Crystal  Space group  Theory  Remark  Result
AsInSeSn  P3m1  r2SCAN+rVV10  -  volume of the conventional unit cell 116.4 Å³; number of atoms in the cell 4
FeLi4N2  Immm  LDA  doubtful: this method may have relaxed the cell to another structure than the given one  conventional cell volume 154.5 Å³; number of atoms in the cell 14
InB2N2Sb  Cm  PBEsol  -  unit-cell volume 497.5 Å³; number of formula units Z 4
SbSnV6  Pm-3  PET-OMat-S (machine-learned potential)  -  volume of the unit cell (8 atoms) 121.2 Å³